Simulation summary

compound & space group & method & result \\
\hline
TiNi6Ga & P4/mmm & PET-OMat-S (machine-learned potential) & cell volume 92.13 Å³; number of formula units Z 1 \\
Sr4Te3 & R-3m & DFT (r2SCAN) & cell volume (hexagonal axes) 870.5 Å³; number of atoms in the cell 21 \\
Rb5GdCr4O16 & P2/m & DFT (r2SCAN) & cell volume 429.5 Å³; number of atoms in the cell 26 \\
La11ScIn8Ga12O48 & C2 & r2SCANh & cell volume (160 atoms) 2142 Å³ \\
WRu2Zn & Fm-3m & MACE-MPA-0 (machine-learned potential) & cell volume 229.7 Å³; number of formula units Z 4 \\
Pd7Au5 & P-4m2 & DFT (r2SCAN) & cell volume 191.5 Å³; number of formula units Z 1 \\
HoCuSb2 & P4/nmm & DFT (r2SCAN) & cell volume (Z = 2) 180.0 Å³; volume per atom 22.50 Å³ \\
VW2 & I4/mmm & optB88-vdW & cell volume (6 atoms) 91.08 Å³; volume per atom 15.18 Å³ \\
NbMnC & P4/nmm & DFT-PBEsol & cell volume 67.98 Å³; number of atoms in the cell 6 \\
Ca2CuO2Br & R-3m & LDA+U & cell volume (hexagonal axes, Z = 3) 321.5 Å³; volume per atom 17.86 Å³ \\
Rh2CoAl3 & P4/mmm & DFT-PBEsol & cell volume 75.19 Å³; number of formula units Z 1 \\
HfPt2Al & Fm-3m & hybrid DFT (HSE06) & cell volume 264.8 Å³; number of atoms in the cell 16 \\